{"compound": "chalcopyrite-type CuPN2", "method": "r2SCAN+rVV10", "unit cell volume (16 atoms) [Å³]": 152.0}
{"compound": "trigonal Zn6S2Se3Te", "space_group": "P3m1, no. 156", "method": "GGA-PBEsol", "unit cell volume [Å³]": 266.5, "number of formula units Z": 1}
{"compound": "Hf3Ir2Pt7", "space_group": "P4/mmm", "method": "r²SCAN", "unit cell volume (Z = 1) [Å³]": 190.4, "volume per atom [Å³]": 15.87}
{"compound": "AgAu5Se3", "space_group": "C2/c", "method": "r2SCAN+rVV10", "unit cell volume [Å³]": 1532, "number of formula units Z": 8}
{"compound": "cubic SnZn3O", "space_group": "Pm-3m, no. 221", "method": "OFR2", "unit cell volume [Å³]": 77.39, "number of atoms in the cell": 5}
{"compound": "Au4SiGeO6", "space_group": "P1", "method": "GGA-PBEsol", "unit cell volume [Å³]": 174.2, "number of formula units Z": 1, "volume per atom [Å³]": 14.52}
{"compound": "monoclinic ZnNi3Y4", "space_group": "Pm, no. 6", "method": "r²SCAN", "unit cell volume [Å³]": 166.6, "number of formula units Z": 1}
{"compound": "trigonal PbCdTe2", "space_group": "P3m1, no. 156", "method": "GGA-PBE", "unit cell volume [Å³]": 666.7, "number of atoms in the cell": 16}